Simulation summary

Crystal  Symmetry  Case  measured  Method  Remark  Result
LaRhAg2  #139  -  -  DFT-r2SCAN  metallic, and in good metals electrons carry most of the heat  K/μ 3.34; speed of longitudinal sound waves 3.76 km s⁻¹; shear wave velocity 1.74 km s⁻¹; average sound speed v_avg 1.96 km s⁻¹; Debye temperature θD 215 K; κL,min 0.55 W/m·K
SrCu2O2  #141  -  density = 5.51 g/cm³ (single crystal, direct density measurement)  DFT-r2SCAN  -  distance to the convex hull 29 meV per atom; E_coh 4.58 eV atom⁻¹; volumetric mass density 5.61 g cm⁻³
HfTiTa2B4  #25  -  -  DFT-r2SCAN  -  ⟨q_Bader⟩(Hf) 1.30 e; ⟨q_Bader⟩(Ti) 1.25 e; ⟨q_Bader⟩(Ta) 1.16 e; ⟨q_Bader⟩(B) -1.22 e
RbAlP  #12  +1.6% uniaxial deformation along [010]  -  DFT-PBEsol  -  direction-averaged hole mass mh (harmonic mean) 0.445 mₑ; strain energy 1.156 meV per atom; longitudinal stress in uniaxial tension (+) or compression (−) 0.966 GPa
Na2PuTiSe4  P2/m  -  -  DFT-r2SCAN  -  magnetization M 0.75 Bohr magnetons per atom
Cr3Ni  #65  -  -  DFT-r2SCAN  -  nickel electric field gradient (Vzz) 1.77 ×10²¹ V/m²; EFG asymmetry parameter η at the Ni site 0.47; Ni NQCC (absolute value) 6.93 MHz; Ni NQR frequency ν_NQR (highest line) 3.59 MHz
CeY2PuSe4  #10  -  -  DFT-r2SCAN  -  magnetic moment on the cerium atom 1.11 Bohr magnetons; magnetic moment on the plutonium atom 5.25 Bohr magnetons
zircon-type TmVO4  -  mobile holes (h⁺)  -  r²SCAN+SOC  -  absolute Seebeck coefficient S(T = 300 K) at doping level N = 1e+18 cm⁻³ 713 μV K⁻¹; absolute Seebeck coefficient S(T = 300 K) at doping level N = 1e+19 cm⁻³ 514 μV K⁻¹; absolute Seebeck coefficient S(T = 300 K) at doping level N = 1e+20 cm⁻³ 318 μV K⁻¹; absolute Seebeck coefficient S(T = 300 K) at doping level N = 1e+21 cm⁻³ 139 μV K⁻¹
Ti3Nb2Ir  Cmmm  -  -  DFT-r2SCAN  -  σ_abs/V for a small spherical nanoparticle in water at λ = 400–700 nm 11 μm²/μm³; σ_abs/V for a small spherical nanoparticle in water at λ = 700–1350 nm 4.4 μm²/μm³
Er2O2Se(0001) [P-3m1] grown on Ag2O3(010) [Fdd2]  -  -  -  r²SCAN+rVV10 with HSE06 band edges  4f levels left out  hole barrier from Er2O2Se into Ag2O3 1.05 eV; electron barrier from Ag2O3 into Er2O2Se 2.32 eV
GaSnSe3  Cmc21  -  -  r²SCAN+rVV10  -  resistivity × MFP, worst axis 245 ×10⁻¹⁶ Ω m²
CdIn2SnAs4  I-42m  -  -  TASK  -  effective mass of electrons 0.03 mₑ